Computed values

Calculations on mobile electrons in chalcopyrite Ga0.5Al0.5As with HSE06 with spin–orbit coupling yield a S at carrier concentration 1e+18 cm⁻³ and T = 300 K of -491 uV/K, a S at carrier concentration 1e+19 cm⁻³ and T = 300 K of -296 uV/K, a S at carrier concentration 1e+20 cm⁻³ and T = 300 K of -125 uV/K and a S at carrier concentration 1e+21 cm⁻³ and T = 300 K of -47 uV/K.